{"compound": "RhPd2Bi", "space_group": "Pmma", "method": "r2SCAN+rVV10", "unit cell volume [Å³]": 263.4, "number of formula units Z": 4}
{"compound": "Sn2Se3S", "space_group": "Cm", "method": "r2SCAN+rVV10", "unit cell volume [Å³]": 306.9, "number of atoms in the cell": 12}
{"compound": "(Se6)(Te3Se3)", "space_group": "R3", "method": "r2SCAN+rVV10", "unit cell volume (hexagonal axes, Z = 3) [Å³]": 1048}
{"compound": "Mg3GaBN4", "space_group": "P2/m", "method": "PBE", "unit cell volume (18 atoms) [Å³]": 222.7}
{"compound": "MgNiGeO4", "space_group": "Imma", "method": "r2SCAN+U", "unit cell volume [Å³]": 280.0, "number of atoms in the cell": 28}
{"compound": "LaNiPN", "space_group": "P4/nmm", "method": "r²SCAN", "unit cell volume (8 atoms) [Å³]": 117.4}
{"compound": "Cd2Zn3S3Te2", "space_group": "R3m", "method": "SevenNet-l3i5 (machine-learned potential)", "unit cell volume (hexagonal axes) [Å³]": 788.0, "number of formula units Z": 3, "volume per atom [Å³]": 26.27}
{"compound": "ZrVCSi", "space_group": "P-3m1", "method": "rVV10", "unit cell volume [Å³]": 112.2, "number of atoms in the cell": 8}
{"compound": "Cu6In3ScGa2O12", "space_group": "P-31m", "method": "PBEsol", "unit cell volume [Å³]": 302.1, "number of atoms in the cell": 24}
{"compound": "HfV3", "space_group": "Fm-3m", "method": "PET-MAD-S 1.6 (machine-learned potential)", "unit cell volume [Å³]": 246.0, "number of atoms in the cell": 16}
{"compound": "Fe5Be2Si", "space_group": "I4/mcm", "method": "r²SCAN", "unit cell volume [Å³]": 337.3, "number of atoms in the cell": 32}
{"compound": "delafossite AuAlO2", "space_group": "R-3m", "method": "MACE-MPA-0 (machine-learned potential)", "unit cell volume (hexagonal axes) [Å³]": 138.4, "number of formula units Z": 3}